Simulation summary

r2SCAN+rVV10 predicts that GeSeBr2 (Pnna) has a hole effective mass along b of 1.3 m_e, a m*h,∥c of 3.5 m_e and a mh* (∥ a) of 25 m_e.

r2SCAN+rVV10 predicts that Ta2VBi (Cm) has a maximum magnetic moment on an individual atom of 1.58 μB, a Js of 0.00 T and a magnitude of the spin polarisation P at the Fermi energy of 0.00 %.

optPBE-vdW predicts that CaZn2Al2 (P4/mmm) has a formation enthalpy of -0.31 eV per atom.

r2SCAN+rVV10 predicts that Ca2NiCu (R3m) has a Drude plasma frequency of 4.39 eV, an rms electron group velocity at EF of 5.39 ×10⁵ m/s, a λ × ρ0 of 14.5 ×10⁻¹⁶ Ω m², a minimum plasma frequency of 4.27 eV, a max. plasma freq. of 4.45 eV and a resistivity × MFP along the best axis of 13.3 ×10⁻¹⁶ Ω m².

r2SCAN+rVV10 gives Fe2VS3 (P21/m) a hole density-of-states effective mass of 2.8 m_e, an effective valence band density of states (300 K) of 1.1e+20 cm⁻³ and a splitting between the top valence band and the next same-spin band of 0.15 eV.

GGA-PBEsol predicts that Y2AgSn (Fm-3m) has a bulk modulus B of 74 GPa.

r²SCAN gives Ca2ScTaO6 (P21/m) a nearest-neighbour bond length d(Ta–O) of 1.97 Å, a nearest-neighbour bond length d(Sc–O) of 2.04 Å and a nearest-neighbour bond length d(Ca–O) of 2.28 Å.

mTASK predicts that anti-Ruddlesden–Popper Ca4As2O (cell parameters taken from Ca4P2O) has a calculated bandgap energy of 2.42 eV.